Simulation summary

| Formula | Space group | System | Functional | Remark | Result |
|---|---|---|---|---|---|
| LiBa4B3N6 | R3m | - | DFT-r2SCAN | - | formation enthalpy -1.19 eV per atom |
| CuC4N3 | Cc | - | DFT-r2SCAN | without LO-TO splitting | top zone-centre optical mode 2304 cm-1 |
| hcp Tc | P63/mmc | - | DFT-r2SCAN | - | basal-plane resistivity scaling figure of merit (ρ_0λ) 5.623 10⁻¹⁶ Ω m²; product of resistivity and electron mean free path along the c direction 3.868 10⁻¹⁶ Ω m² |
| CuMnO3 | Cmmm | - | DFT-r2SCAN | - | net spin moment 0.41 μ_B/atom |
| (0001) Pb2GeSiO6 surface | P-31c | against: CdTe | r2SCAN+rVV10 | - | surface IE (semilocal DFT) 4.78 eV; surface χ (semilocal DFT) 1.86 eV |
| Sc2V3F15 | P2/m | - | r2SCAN+U | - | D_calc 2.78 g/cm^3; energy relative to competing phases 16 meV atom⁻¹ |
| HfSeS | P3m1 | - | r2SCAN+D4 | - | V/N 24.2 Å³ per atom |
| InCrTe3 | R3c | - | r2SCAN+rVV10 | - | D_calc 6.43 g/cm^3; energy relative to competing phases 81 meV atom⁻¹; cohesive energy per atom 3.14 eV per atom; D(E_F) 0.06 per eV per atom |
| K2LiFeH6 | Fm-3m | - | DFT-r2SCAN | - | maximum on-site magnetic moment 0.90 μB; magnetization 0.10 T; abs(P(E_F)) 100 %; energetic preference for ferromagnetism over the lowest-lying alternative ordering 0.0 meV per magnetic atom |
| Si: silicon with 2 N, 1 Si and 1 H added, in charge state +1, structure cd9c04 | - | - | PBEsol | - | energy change from the start -0.45 eV |
| YbUTa3Ge4 | P21 | non-spin-polarized | DFT-r2SCAN | - | formation enthalpy -0.46 eV per atom |
| (0001) Ca3Ni7Be2 surface | R-3m | - | PET-MAD | - | transition-state energy E_TS for dissociative adsorption of N2 (ML force field for both relaxation and energies) -0.41 eV; non-dissociative N2 adsorption energy for structures optimised and evaluated with a machine-learning interatomic potential -1.53 eV; co-adsorption energy of neighbouring N2 fragments from a machine-learning interatomic potential at its own optimised geometries -1.07 eV |